Simulation summary

compound; space group; system; functional; remark; result
intermetallic Mg3Au7; No. 12; -; r²SCAN; -; "E above hull 13 meV per atom; cohesive energy per atom 3.35 eV atom⁻¹; density of states at the Fermi energy 0.27 per eV per atom; unenhanced Sommerfeld coefficient γ 6.3 mJ/(mol K²); theoretical density 13.9 g/cm³; spin-orbit-corrected formation energy per atom -0.445 eV atom⁻¹"
Ti3Au5; P4/mmm; (110) surface, 7.2 Å film; PBEsol+DMFT; -; coefficient of the T-linear term in the electronic heat capacity 55.888 mJ/(mol K²)
ZnAlGaSe4; I-4; -; PBEsol; -; "one-third of the trace of the high-frequency dielectric tensor 7.241; mean coefficient of linear thermal expansion at T = 300 K 8.012 ppm/°C; average Grüneisen parameter at 300 K 0.624; isobaric heat capacity at 300 K 163.10 J/(mol K); standard entropy at 298.15 K 242.69 J/(mol K); n∞ (orientational average) 2.691"
intermetallic VCr7; No. 139; -; r²SCAN; -; "E above hull 12 meV per atom; cohesive energy per atom 3.62 eV atom⁻¹; density of states at the Fermi energy 0.43 per eV per atom; unenhanced Sommerfeld coefficient γ 8.08 mJ/(mol K²); theoretical density 6.65 g/cm³"
BaVSe2S; No. 38; -; r²SCAN; -; "E above hull 45 meV per atom; cohesive energy per atom 4.45 eV atom⁻¹; density of states at the Fermi energy 0.44 per eV per atom; unenhanced Sommerfeld coefficient γ 5.20 mJ/(mol K²); theoretical density 5.12 g/cm³"
a-Te56S20Ag15Ge9; -; -; r2SCAN+rVV10; a learned potential made the glass; "vibrational entropy at 300 K 5.50 k_B per atom; zero point energy EZP 22.8 meV per atom"
LaRu2SiAs; No. 107; -; PBEsol+DMFT; -; coefficient of the T-linear term in the electronic heat capacity 4.970 mJ/(mol K²)
manganese platinum fluoride (MnPtF6); No. 148; -; r2SCAN+U; -; "phonon entropy at 50 K 19.2 J/(mol K); phonon entropy at 100 K 60.0 J/(mol K); phonon entropy at 200 K 137.6 J/(mol K); phonon entropy at 298 K 198.4 J/(mol K); phonon entropy at 600 K 324.0 J/(mol K); phonon entropy at 1000 K 422.4 J/(mol K)"